Simulation summary

Crystal & Space group & Case & Method & Result \\
\hline
Sc3Zr2NbN6 & C2/m & - & r²SCAN & λ$_{dip}$ (reflectance) 400 nm; R$_{min}$ at the reflectivity dip 11 % \\
Cs$_4$ZrO$_4$ (cesium zirconium oxide) & P2$_1$/c & - & HSE06 & calculated band-gap energy 4.33 eV \\
intermetallic CaLaY$_2$In$_4$ & R$\bar{3}$m & - & r²SCAN & 450 nm reflectance 62 %; 550 nm reflectance 62 %; 633 nm reflectance 60 %; 650 nm reflectance 60 % \\
R-3m NaInS2(10-14) on P-43m Cu3VSe4(100) & - & - & r2SCAN+rVV10 with HSE06 band edges & VBO (film relative to the substrate) -0.646 eV \\
V$_3$GeC$_2$ & P6$_3$/mmc & - & r²SCAN & B$_0$ 201 GPa \\
CdLiBSe$_3$ & Cc & - & r2SCAN, static, by perturbation theory & powder-averaged static SHG coefficient 20.71 pm/V; maximum static SHG coefficient for parallel polarizations 38.08 pm/V \\
Al$_4$SnO$_7$ (aluminum tin oxide) & Pmn2$_1$ & temperature: 300 K & r²SCAN & lattice thermal conductivity κ$_L$ 8.0 W m-1 K-1; lattice thermal conductivity κ$_{pure}$ of isotopically pure material 8.1 W m-1 K-1; lattice thermal conductivity κ$_L$ for 100 nm grains 4.5 W m-1 K-1; thermal diffusivity due to phonons 3.9 mm²/s; C$_V$ 2.06 MJ/(m³ K); heat-capacity-weighted phonon–phonon linewidth in per cent of frequency 1.0 \\
Sr$_2$CaCl$_6$ (strontium calcium chloride) & P4$_2$/mnm & - & r2SCAN+rVV10 & mean net atomic charge of Sr from Bader analysis 1.64 e; mean net atomic charge of Ca from Bader analysis 1.62 e; mean net atomic charge of Cl from Bader analysis -0.82 e \\